| Compound | Theory | Remark | Theoretical insulator band gap [eV] |
|---|---|---|---|
| 4H-SiC channel with an amorphous Zr0.6Ga0.4O1.8 dielectric | dielectric-dependent PBE0 | a learned potential made the glass | 5.524 |
| GaN channel with an amorphous Be0.6Hf0.4O1.4 dielectric | dielectric-dependent PBE0 | a learned potential made the glass | 6.953 |
| GaN channel with an amorphous InPO4 dielectric | dielectric-dependent PBE0 | a learned potential made the glass | 5.993 |
| 4H-SiC channel with an amorphous Sr0.7Ta0.3O1.45 dielectric | dielectric-dependent PBE0 | a learned potential made the glass | 5.495 |
| GaN channel with an amorphous Ga0.6Ba0.4O1.3 dielectric | dielectric-dependent PBE0 | a learned potential made the glass | 5.180 |
| SiGe channel with an amorphous Sc0.6Zr0.4O1.7 dielectric | dielectric-dependent PBE0 | a learned potential made the glass; this method failed its lab check | 5.636 |
| 4H-SiC channel with an amorphous Sc0.8Mg0.2O1.4 dielectric | dielectric-dependent PBE0 | a learned potential made the glass | 5.965 |
| amorphous Si0.8Ba0.2O1.8 on GaN | dielectric-dependent PBE0 | a learned potential made the glass | 7.85 |